DFT results

compound; symmetry; system; functional; remark; result; measured
orthorhombic Cr2FeIr3; #65; -; DFT-r2SCAN; -; "energy above the convex hull 0.0 meV per atom; E_coh per atom 5.76 eV atom⁻¹; N(E_F) 0.64 per eV per atom; unenhanced Sommerfeld coefficient γ 9.00 mJ/(mol K²); theoretical density 15.19 g/cm3; DFT+SOC formation energy -0.253 eV atom⁻¹"; -
trigonal RhSi4; #152; -; DFT-r2SCAN; -; "energy above the convex hull 119 meV per atom; E_coh per atom 5.05 eV atom⁻¹; N(E_F) 0.30 per eV per atom; unenhanced Sommerfeld coefficient γ 3.55 mJ/(mol K²); theoretical density 4.70 g/cm3"; -
a-Al88Ni5.6Y6.4; -; -; DFT-r2SCAN; a learned potential made the glass; "vibrational entropy at 300 K 3.40 k_B per atom; zero point energy E_ZP 40.1 meV per atom"; -
tetragonal VB; #141; -; PBEsol+DMFT; -; electronic specific heat coefficient 1.970 mJ/(mol K²); -
monoclinic AgTa2Te4; #6; -; r2SCAN+rVV10, harmonic; -; "band-edge frequency ratio f_upper/f_lower of the first phononic bandgap calculated with r2SCAN (1 if no gap exists) 1; r2SCAN zero-point vibrational energy 22.3 meV per atom; r2SCAN vibrational entropy at 298 K 295.4 J/(mol K)"; -
antiperovskite La3InN; Pm-3m; -; r2SCAN+rVV10; -; "energy above the convex hull 0.0 meV per atom; E_coh per atom 5.09 eV atom⁻¹; N(E_F) 0.44 per eV per atom; unenhanced Sommerfeld coefficient γ 5.20 mJ/(mol K²); theoretical density 6.76 g/cm3"; density 6.821 g/cm³ (cubic, calculated from X-ray lattice parameter)
tetragonal RaAgO2; #123; -; DFT-r2SCAN; -; "energy above the convex hull 0.0 meV per atom; E_coh per atom 4.01 eV atom⁻¹; N(E_F) 0.15 per eV per atom; unenhanced Sommerfeld coefficient γ 1.44 mJ/(mol K²); theoretical density 8.51 g/cm3; DFT+SOC formation energy -1.510 eV atom⁻¹"; -
rhombohedral CoNi2Al4; #166; -; DFT-r2SCAN; -; "energy above the convex hull 4 meV per atom; E_coh per atom 4.66 eV atom⁻¹; N(E_F) 0.18 per eV per atom; unenhanced Sommerfeld coefficient γ 3.01 mJ/(mol K²); theoretical density 5.26 g/cm3"; -
PdPt3Si4; Pm; -; PBEsol+DMFT; -; electronic specific heat coefficient 4.800 mJ/(mol K²); -
a-Pb24.4Ba19.5Bi4.9O51.2; -; -; r2SCAN+rVV10; a learned potential made the glass; "vibrational entropy at 300 K 4.17 k_B per atom; zero point energy E_ZP 39.3 meV per atom"; -
orthorhombic BaPd3Al5; #63; -; DFT-r2SCAN; -; "energy above the convex hull 22 meV per atom; E_coh per atom 4.30 eV atom⁻¹; N(E_F) 0.41 per eV per atom; unenhanced Sommerfeld coefficient γ 8.73 mJ/(mol K²); theoretical density 5.62 g/cm3"; -
Sr2GdMoO6; P21/c; -; r2SCAN+U, quasi-harmonic to first order, at constant pressure, with the electrons' part, if any; -; r2SCAN+U isobaric heat capacity at room temperature 209 J/(mol K); -
tetragonal V3Fe4; #139; -1% biaxial strain in the (001) plane; PBEsol+DMFT; -; electronic specific heat coefficient 89.32 mJ/(mol K²); -
rhombohedral ZrCr3; #166; -; DFT-r2SCAN; -; "energy above the convex hull 230 meV per atom; E_coh per atom 3.81 eV atom⁻¹; N(E_F) 0.54 per eV per atom; unenhanced Sommerfeld coefficient γ 5.12 mJ/(mol K²); theoretical density 6.30 g/cm3"; -
cubic VMn2As; #225; -; PBEsol+DMFT; -; electronic specific heat coefficient 3.104 mJ/(mol K²); -
tetragonal LaAuIn5; #123; -; DFT-r2SCAN; -; "energy above the convex hull 28 meV per atom; E_coh per atom 3.21 eV atom⁻¹; N(E_F) 0.40 per eV per atom; unenhanced Sommerfeld coefficient γ 6.58 mJ/(mol K²); theoretical density 8.43 g/cm3; DFT+SOC formation energy -0.457 eV atom⁻¹"; -